Computed values

Q: What does r²SCAN, against HSE06's band edges give for an interstitial Al atom in La<sub>3</sub>Ga<sub>5</sub>O<sub>12</sub> [Ia-3d, cubic]?
A: The energy separation between the deepest defect level and the nearest band edge is 1.11 eV.

Task: estimate the r²SCAN result for V<sub>7</sub>P<sub>4</sub> [C2/m, monoclinic].
Answer: elastic constant C<sub>46</sub> 15.0 GPa

Q: What does r²SCAN+rVV10 give for La2PNSe4 [P21]?
A: The calculated band-gap energy is 0.0 eV.

Q: What does r²SCAN give for Bi<sub>4</sub>Ru<sub>6</sub>O<sub>19</sub> [P1, triclinic]?
A: The convex hull distance ΔE<sub>hull</sub> is 77 meV per atom, the cohesive energy per atom is 4.62 eV/atom, the density is 8.00 g/cc and the formation energy per atom including spin-orbit coupling is -1.077 eV/atom.

Q: What does r²SCAN give for Sc<sub>2</sub>WO<sub>6</sub> [P321, trigonal]?
A: The elastic shear modulus is 74.5 GPa, the Young's modulus E is 195 GPa, the Poisson's coefficient ν is 0.31, the density is 5.84 g/cc, the bulk modulus (K) is 171 GPa and the universal anisotropy factor A<sub>U</sub> is 0.18.

Task: estimate the HSE06 + spin-orbit coupling result for hole-type charge carriers in I-Cu<sub>2</sub>WSe<sub>4</sub>.
Answer: Seebeck coefficient S at T = 300 K and doping concentration 1e+18 cm⁻³ 537 μV K⁻¹, Seebeck coefficient S at T = 300 K and doping concentration 1e+19 cm⁻³ 342 μV K⁻¹, Seebeck coefficient S at T = 300 K and doping concentration 1e+20 cm⁻³ 171 μV K⁻¹ and Seebeck coefficient S at T = 300 K and doping concentration 1e+21 cm⁻³ 64 μV K⁻¹

Q: What does r²SCAN, contact part give for Cs2FeO4 [Pnma]?
A: The Fermi contact field at the iron nucleus is 6.9 T.

Task: estimate the r²SCAN+rVV10 with HSE06 band edges result for Cmcm ZrTe5(010) on R3m InSe(0001) (remark: this method failed a lab check: a barrier's change between two metals on one substrate).
Answer: Schottky barrier to the conduction band 0.11 eV and Schottky barrier to the valence band 1.01 eV

Q: What does r²SCAN give for Cr<sub>4</sub>Co<sub>11</sub>H<sub>15</sub> [I4/m, tetragonal]?
A: The average volume per atom is 7 A^3/atom.

Q: What does r²SCAN give for Ir<sub>2</sub>PtNi [I-4m2, tetragonal]?
A: The calculated band-gap energy is 0.0 eV.

Q: What does r²SCAN + spin-orbit coupling give for hole-type charge carriers in Cu<sub>3</sub>SbSe<sub>4</sub> [I-42m, tetragonal] (remark: The undoped crystal's own electrons and holes change the coefficient by 10 μV/K or more up to 10²¹ per cm³ at 300 K, up to 10²¹ at 600 K and up to 10²¹ at 900 K, and the second set's often at heavier doping and lower temperature too. Those values hang on the overlap, and on giving electrons and holes the same relaxation time. r2SCAN can close a real gap. HSE06 gives these bands no gap)?
A: The max. power factor/τ (T = 300 K) is 4.3 ×10¹⁰ W/(m K² s), the max. power factor/τ (T = 600 K) is 15 ×10¹⁰ W/(m K² s) and the max. power factor/τ (T = 900 K) is 27 ×10¹⁰ W/(m K² s).

Q: What does r²SCAN give for the (0001) surface of DyNiP [P63/mmc] (ending in half a plane of Dy over P)?
A: The E<sub>vac</sub> − E<sub>F</sub> is 2.5 eV.